Computed values

compound & symmetry & case & functional & remark & result \\
\hline
Ac1 Hg1 O3 Rb1 & P2$_{1}$/m & - & r2SCAN meta-GGA & - & calculated direct band gap with SOC 2.84 eV \\
Cu2 Mg1 O4 & I4$_{1}$/a & - & r2SCAN meta-GGA & - & max. phonon frequency 708 1/cm; highest Γ-point LO phonon wavenumber 708 1/cm; centroid of the phonon DOS 385 1/cm; Debye temperature from the mean lattice vibrational frequency 739 K; largest frequency gap in the phonon band structure 34 1/cm; zero-point energy correction 71.7 meV/atom \\
Zn2CdTeO6 & R3 & - & SevenNet-l3i5+D3(BJ) (machine-learned potential) & - & second-order elastic constant C$_{44}$ 31.72 GPa; ν (Hill average) 0.368; isotropic aggregate V$_{P}$ 5.489 km/s; polycrystalline transverse sound velocity 2.506 km/s; Θ$_{D}$ (elastic) 368.7 K \\
(0001)-oriented Ca2 P2 Sr1 surface & P$\bar{3}$m1 & - & r2SCAN meta-GGA & - & surface energy per unit area 0.56 J/m^2 \\
a-Ta–Hf–Si–O (14.8 at.% Ta, 12.3 at.% Hf, 3.7 at.% Si and 69.1 at.% O) & - & - & r2SCAN+rVV10 & a learned potential made the glass & mass density (ρ) 7.48 g/cm3 \\
As2 F12 Zn1 & P$\bar{1}$ & - & r2SCAN+rVV10 & - & root mean square displacement (RMSD) of Zn along the crystallographic a axis at 298 K 0.113 angstrom; u$_{rms}$(Zn) along b at 298 K 0.101 angstrom; rms displacement of Zn along c at 298 K 0.122 angstrom; root mean square displacement (RMSD) of As along the crystallographic a axis at 298 K 0.108 angstrom; u$_{rms}$(As) along b at 298 K 0.096 angstrom; rms displacement of As along c at 298 K 0.109 angstrom \\
Hf1 P5 Y4 & I4/mmm & - & r2SCAN meta-GGA & - & real part of the dielectric function at 633 nm 9.0; imaginary permittivity ε″ at 633 nm 9.9 \\
Hf1 Mo2 Nb3 & P4/mmm & - & r2SCAN meta-GGA & - & minimum Nb–Mo interatomic distance 2.74 angstrom; minimum Hf–Nb interatomic distance 2.99 angstrom \\
Mo2 Pt1 Rh6 & C2/m & - & r2SCAN meta-GGA & - & Drude plasma energy ħΩ_p 3.90 eV; v$_{F}$,rms 3.08 ×10⁵ m/s; electrical resistivity times electron MFP 11.3 ×10⁻¹⁶ Ω m²; ω$_{p}$,min 3.63 eV; ħω_p (max) 4.05 eV; electrical resistivity times electron mean free path (ρ·λ) for transport along the best axis 10.1 ×10⁻¹⁶ Ω m² \\
Cd1 Ce2 Sb4 & P$\bar{4}$m2 & - & r2SCAN+rVV10 & - & bulk elastic modulus 58 GPa \\
Cu6 Pd12 Te1 & R$\bar{3}$ & - & r2SCAN meta-GGA & - & number of 5p electrons per tellurium atom in filled states 3.8; mean energy of the filled tellurium 5p states measured from the Fermi level -5.64 eV \\
Nb$_{4}$AlC$_{3}$ MAX phase & - & neutral C-site vacancy, site 2a at 0 0 0, C-rich & r2SCAN meta-GGA & - & unrelaxed E$_{form}$ 0.88 eV; net magnetic moment change Δμ 0.0 Bohr magnetons \\
In3 S8 Ti1 Zr3 & R$\bar{3}$m & - & r2SCAN meta-GGA & - & magnetic moment per atom 0.00 μ_B/atom \\
Na3BaYb2BiSb2 & Amm2 & - & r2SCAN+rVV10 & - & mean energy of the filled antimony 5p states measured from the Fermi level -2.36 eV \\
In1 Sc1 Zn1 & P6$_{3}$mc & - & r2SCAN meta-GGA & - & reflectivity at 450 nm 43 %; reflectivity at 550 nm 48 %; reflectivity at 633 nm 54 %; reflectivity at 650 nm 55 % \\
Al1 Ta6 W5 & Immm & - & r2SCAN meta-GGA & - & Drude plasma energy ħΩ_p 4.43 eV; v$_{F}$,rms 4.50 ×10⁵ m/s; electrical resistivity times electron MFP 12.0 ×10⁻¹⁶ Ω m²; ω$_{p}$,min 4.04 eV; ħω_p (max) 4.75 eV; electrical resistivity times electron mean free path (ρ·λ) for transport along the best axis 10.2 ×10⁻¹⁶ Ω m² \\